DFT results

kagome FeSn (P6/mmm) was studied in r2SCAN, where its unit-cell volume equals 110.2 Å³ and its number of formula units Z equals 3.